With r2SCAN meta-GGA, we obtain for HfTi2As2 (space group P4/mbm) a mean Bader basin volume (Hf) of 18.0 Å³, a mean Bader basin volume (Ti) of 11.3 Å³ and a mean Bader basin volume (As) of 21.9 Å³. With HSE06 hybrid DFT, we obtain for rock salt BaS (space group #225) a computed smallest direct gap of 3.271 eV. Measurements on it find a smallest direct gap of 3.94 eV (NaCl type, single crystal, 2 K, direct gap at X point). With HSE06 hybrid DFT, we obtain for ordered Ga$_{0.75}$Al$_{0.25}$N (space group #6) a complexity factor of the electrons in HSE06 of 1, an electron mass in HSE06, in the lightest direction of 0.23 mₑ, an electron mass in HSE06, in the heaviest direction of 0.25 mₑ, a least vertical distance from the electrons' band to the next, near its edge, in HSE06 of 2.34 eV, an assured complexity factor of the electrons in HSE06 of 1 and an assured density-of-states mass of the electrons in HSE06 of 0.24 mₑ. With r2SCAN meta-GGA, we obtain for K$_{4}$N$_{8}$TiU$_{3}$ (space group #5) a mean Bader charge (K) of 0.78 e, a mean Bader charge (U) of 2.40 e, a mean Bader charge (Ti) of 2.00 e and a mean Bader charge (N) of -1.54 e. Calculations on AgF$_{6}$FeK (space group #5) with PET-OMat-S (machine-learned potential) yield a volume of 17.5 Å³ per atom. With r²SCAN+rVV10, we obtain for Ba$_{2}$OSnSr (space group #74) a reflectance (450 nm) of 36 %, a reflectance (550 nm) of 36 %, a reflectance (633 nm) of 37 % and a reflectance (650 nm) of 38 %. Calculations on wurtzite-derived GeMgN$_{2}$ with r²SCAN+rVV10 yield a formation energy of -0.79 eV per atom. Calculations on cubic O$_{3}$SrTi (+2.4% equibiaxial strain in (111), other strain components zero) with SevenNet-l3i5 (machine-learned potential) yield an energy relative to the unstrained cell of 16.68 meV/atom and a mean in-plane stress, positive in tension of 8.678 GPa. Calculations on NbRbTe$_{2}$ (space group #187) with r2SCAN meta-GGA yield a band gap's slope at 300 K of -0.28 meV/K, a band gap's zero point shift of -37 meV, a band gap's shift at 300 K of -98 meV, a band gap's change from 0 to 300 K of -61 meV and a mean electronic permittivity of 12.60. Calculations on CuPt-ordered Ga$_{0.5}$Al$_{0.5}$As (space group #160) with full matrix elements in PBEsol, on HSE06's bands yield an electron mobility from full matrix elements of 4700 cm²/(V s) and a hole mobility from full matrix elements of 270 cm²/(V s). Calculations on B$_{3}$NP$_{2}$ (space group #156) with HSE06 hybrid DFT yield a formation energy of -0.33 eV per atom. Calculations on AgBPt (space group #164) ((4+4) SL) with DFT-LDA yield a volume of 12.8 Å³ per atom. With r2SCAN meta-GGA, we obtain for Pd$_{2}$SrY (space group #123) an elastic constant (C11) of 107 GPa, an elastic constant (C12) of 42.7 GPa, an elastic constant (C13) of 35.4 GPa, an elastic constant (C33) of 110 GPa, an elastic constant (C44) of 19.0 GPa and an elastic constant (C66) of 25.9 GPa. With r2SCAN meta-GGA, we obtain for BGa$_{2}$ (space group #164) a volume of 13.9 Å³ per atom. Calculations on AlAu$_{3}$CuGa (space group #11) with r2SCAN meta-GGA yield a colour CIELAB (L*) of 87, a colour CIELAB (a*) of 1, a colour CIELAB (b*) of 4 and a colour CIELAB (C*) of 4. Calculations on the (11$\bar{2}$) face of BPt$_{8}$Si$_{3}$ (space group #8) with r2SCAN meta-GGA yield a surface energy of 1.46 J/m². Calculations on Rh2As (space group Fm-3m) with r2SCAN meta-GGA yield a volume of 15.4 Å³ per atom. Calculations on amorphous Si$_{40}$Se$_{32}$S$_{28}$ (at.%) with r²SCAN with HSE06's shift (remark: a learned potential made the glass) yield a refractive index at 1550 nm of 2.102. With r2SCAN meta-GGA, we obtain for FeTlAl (space group I4mm) (remark: doubtful) a volume of 17.9 Å³ per atom. With r²SCAN+U+rVV10, we obtain for C$_{16}$H$_{20}$MnN$_{2}$O$_{18}$ (space group #2) a computed least direct gap of 1.01 eV. With r2SCAN meta-GGA, we obtain for the (10$\bar{1}$4) face of C$_{2}$LaPa (space group #166) a surface energy of 0.78 J/m². Calculations on Co$_{2}$Pt (space group #12) with r2SCAN meta-GGA yield a resistivity times mean free path along worst axis of 12.4 ×10⁻¹⁶ Ω m² and a spin polarisation of current of 57 %. Calculations on CuMnFeO4 (space group P4122) with r²SCAN+U yield an energy above hull of 43 meV/atom and a density of 5.41 g/cm³. Calculations on I$_{2}$O$_{8}$U (space group #14) with HSE06 hybrid DFT yield a computed least direct gap of 4.27 eV, a computed band gap with spin-orbit coupling of 3.89 eV and a computed least direct gap with spin-orbit coupling of 3.98 eV. With r²SCAN+rVV10, we obtain for PbSn2GeTe4 (space group P2/m) an energy above hull of 37 meV/atom, a cohesive energy of 3.26 eV/atom, a density of 6.88 g/cm³ and a formation energy with spin-orbit coupling of -0.215 eV/atom. Calculations on GeIrP (space group #31) with HSE06 with spin–orbit coupling yield a undoped Seebeck coefficient (300 K) of 345 μV/K, a undoped Seebeck coefficient (600 K) of 186 μV/K and a undoped Seebeck coefficient (900 K) of 136 μV/K. With HSE06 hybrid DFT, we obtain for GeP$_{4}$SnZn$_{2}$ (space group #82) a computed band gap of 1.90 eV. Calculations on a neutral Sn vacancy (site 2 of 2) in Cd3ZnSn2O8 (space group Pm) (28-atom cell) with vdW-DF2 yield a computed widest gap near the Fermi level of 0.470 eV and a computed gap between filled and empty levels of 0.000 eV. With r²SCAN with HSE06 band edges, we obtain for a ScRh contact to 3C-SiC(100) (remark: this method failed its lab check) an electron barrier of 0.74 eV and a hole barrier of 1.48 eV. Calculations on the (101) surface of ErPS (space group Pnma) (ending in Er over Er and S, from the bulk band edges) with HSE06 hybrid DFT (remark: 4f levels left out) yield a surface ionization energy of 4.35 eV. With r2SCAN meta-GGA, we obtain for La3Ga5SiO14 (space group P3) an electrons per atom (filled shells, Ga 4p) of 0.7, a band centre from the valence band top (filled shells, Ga 4p) of -3.01 eV, an electrons per atom (filled shells, Si 3p) of 0.9, a band centre from the valence band top (filled shells, Si 3p) of -4.12 eV, an electrons per atom (filled shells, O 2p) of 4.9 and a band centre from the valence band top (filled shells, O 2p) of -1.97 eV. With a dielectric-dependent hybrid with spin–orbit coupling, we obtain for a KNb$_{0.25}$Sb$_{0.75}$O$_{3}$/YGa$_{0.25}$Lu$_{0.75}$O$_{3}$ heterostructure on LaScO$_{3}$(001) a hole barrier from the first layer into the second of -0.756 eV, a computed first layer's gap of 2.636 eV and a computed second layer's gap of 5.822 eV.